{"compound": "UN2", "space_group": "Fm-3m", "method": "DFT (r2SCAN)", "volume of the unit cell (Z = 4) [Å³]": 145.8, "volume per atom [Å³]": 12.15}
{"compound": "Sc2In3", "space_group": "P4/m", "method": "DFT (PBEsol)", "unit cell volume (10 atoms) [Å³]": 219.1, "volume per atom [Å³]": 21.91}
{"compound": "rhombohedral TlMg(SO4)2", "space_group": "R-3, rhombohedral", "method": "DFT (r2SCAN)", "cell volume (hexagonal axes) [Å³]": 436.7, "number of formula units Z": 3}
{"compound": "tetragonal LuZrBi", "space_group": "P4/nmm, tetragonal", "method": "DFT (r2SCAN)", "volume of the conventional unit cell [Å³]": 153.9, "number of atoms in the cell": 6}